[r²SCAN] BaIr5B3 (space group P4/nbm): unit cell volume = 283.9 Å³, number of formula units Z = 2